Simulation summary

At the hybrid DFT (HSE06) level, KTl2Fe3O6 (P21) shows a theoretical least direct gap of 3.40 eV.

At the DFT (r2SCAN) level, β-NaFeO2-type lithium indium disulfide shows a theoretical least direct gap of 2.75 eV. Experiment gives it a band gap of 3.57 eV (orthorhombic, direct).

At the GW (G₀W₀@r²SCAN) level, chondrodite Mg5Si2O8F2 shows a theoretical least direct gap of 8.91 eV, a quasiparticle weight at valence top of 0.82 and a quasiparticle weight at conduction bottom of 0.87.

According to HSE06+D3, Tl2RaPo2 (R-3m, no. 166) has a theoretical least direct gap of 1.47 eV, a theoretical band gap with spin-orbit coupling of 0.56 eV, a density of 8.86 g/cm³ and an energy above competing phases of 80 meV/atom.

According to hybrid DFT (HSE06), MgPdCm2O6 (P2_1/c, no. 14) has a theoretical least direct gap of 3.22 eV and a theoretical band gap with spin-orbit coupling of 2.73 eV.

According to hybrid DFT (HSE06), Tl3KCl4 (Cmmm, no. 65) has a theoretical least direct gap of 3.22 eV, a theoretical band gap with spin-orbit coupling of 2.92 eV and a theoretical least direct gap with spin-orbit coupling of 2.93 eV.

According to hybrid DFT (HSE06), CsMoO11N3 (C2, no. 5) has a theoretical least direct gap of 4.42 eV and a theoretical band gap with spin-orbit coupling of 4.41 eV.

At the hybrid DFT (HSE06) level, CaNi2As2O8 (R-3, no. 148) shows a theoretical least direct gap of 4.78 eV.